Calculated properties

r2SCAN+U predicts that paramontroseite O2V has a crystallographic density Dx of 4.30 g/cc. When it is measured, the density is 4 g/cm³ (paramontroseite, orthorhombic). r2SCAN+rVV10 predicts that amorphous 58.2HfO2-26.2La2O3-15.6Sc2O3 (mol%) (remark: a learned potential made the glass) has a dens. of 7.061 g/cc, an E of 111.680 GPa, a mean cation coordination number of 6.417, an average bond length of 2.260 Å and a formation energy of -3.767 eV atom⁻¹.